Computed values

When NiRh2Ir8 in C2/m, no. 12 is calculated with HSE06, the computed band gap is 0.0 eV.